## MnPaNSe2 (P4/nmm)
r²SCAN results
calculated SOC-corrected band gap: 0.00 eV

## Yb2(C2O4)(HPO3)2·4H2O (P-1, #2)
HSE06 results
calculated lowest direct bandgap: 4.69 eV